Task: estimate the r2SCAN+D4 result for P₄S₃NH₃ (space group P2₁/m).
Answer: unit-cell volume 411.2 Å³, number of atoms in the cell 22 and volume per atom 18.69 Å³

Q: What does DFT (r2SCAN) give for TaNaF₆ (space group R3̄)?
A: The unit cell volume (hexagonal axes) is 406.1 Å³, the number of atoms in the cell is 24 and the volume per atom is 16.92 Å³.

Q: What does DFT (LDA) give for AlBAs2 (space group P-3m1)?
A: The cell volume (8 atoms) is 140.1 Å³.

Task: estimate the PET-OMAD-S (machine-learned potential) result for Cs₂GeCl₄Br₂ (space group I4/mmm).
Answer: unit-cell volume (Z = 2) 554.8 Å³ and volume per atom 30.82 Å³

Task: estimate the LAK result for WMoVCrC2 (space group P4mm).
Answer: volume of the unit cell 67.86 Å³ and number of formula units Z 1

Q: What does PET-OMat-S (machine-learned potential) give for Ir₂FeZn (space group Fm3̄m)?
A: The cell volume V (Z = 4) is 220.0 Å³ and the volume per atom is 13.75 Å³.

Task: estimate the PET-OMat (a learned potential that was trained on PBE), at its own relaxed structure and not DFT's result for LaOs2 (space group P63/mmc).
Answer: volume of the conventional unit cell 233.5 Å³ and number of formula units Z 4

Task: estimate the hybrid DFT (HSE06) result for Ti₂HfN₂ (space group Immm).
Answer: volume of the unit cell (10 atoms) 122.0 Å³